crystal	symmetry	functional	remark	result
Ba2V5As5	I4/m, tetragonal	r²SCAN	-	volume of the conventional unit cell 1104 Å³; number of formula units Z 4
Ga4In2N4SbP	Cm, monoclinic	GGA-PBEsol	-	volume of the conventional unit cell (24 atoms) 382.0 Å³
Mg2Bi	P-6m2, hexagonal	SevenNet-l3i5 (machine-learned potential)	doubtful: it relaxed to a cell whose proportions differ from the given one's by over 8%	volume of the conventional unit cell 79.50 Å³; number of formula units Z 1
beta-quartz GeO2	-	GGA-PBE	-	volume of the conventional unit cell (9 atoms) 152.4 Å³
HfZr2Pt3Zn3	Amm2, orthorhombic	r²SCAN	-	volume of the conventional unit cell (Z = 2) 310.9 Å³; volume per atom 17.27 Å³
CdSn2As2	R-3m, rhombohedral	r2SCANh	-	volume of the conventional unit cell (hexagonal axes, 15 atoms) 368.2 Å³; volume per atom 24.55 Å³
Ni5SiSe2	I4/mmm, tetragonal	r2SCAN+rVV10	-	volume of the conventional unit cell (16 atoms) 222.8 Å³; volume per atom 13.93 Å³
cubic BaZrO3	Pm-3m, cubic	AM05	-	volume of the conventional unit cell (5 atoms) 73.57 Å³
LuMn2	Cmcm, orthorhombic	r²SCAN	-	volume of the conventional unit cell 438.5 Å³; number of atoms in the cell 24; volume per atom 18.27 Å³
NaSnTe2	I4/mcm, tetragonal	GGA-PBEsol	-	volume of the conventional unit cell 478.3 Å³; number of formula units Z 4
PtAl	P-6m2, hexagonal	GGA-PBEsol	-	volume of the conventional unit cell 29.58 Å³; number of formula units Z 1
CaEuZn3Ge6	Cmcm	PBE+U	-	volume of the conventional unit cell 902.4 Å³; number of formula units Z 4